Calculated properties

r2SCAN gives YAlO2S (P4mm) (at 300 K) a frequency below which phonons contribute 50% of κL of 93 cm-1 and a frequency below which phonons contribute 90% of κL of 307 cm-1.
r2SCAN+rVV10 and r2SCAN predicts that tetragonal MgCdTe2 (P-4m2, #115) has a Frohlich constant for electrons of 0.470, a binding energy of the electron polaron of 12 meV, a polaronic electron mass of 0.17 m0, a hole–LO-phonon Fröhlich coupling αh of 0.955, a hole polaron binding energy of 24 meV and an effective LO phonon energy ħω_LO of 25 meV.